Simulation summary

With DFT-r2SCAN, we obtain for orthorhombic GaPdPt₂ in Fmmm a 5d orbital population per Pt atom (occupied states) of 9.0, a Pt 5d-band center vs. E_F (occupied states) of -3.12 eV, a 4d orbital population per Pd atom (occupied states) of 9.2, a Pd 4d-band center vs. E_F (occupied states) of -2.98 eV, a 4s orbital population per Ga atom (occupied states) of 1.2 and a Ga 4s-band center vs. E_F (occupied states) of -7.03 eV.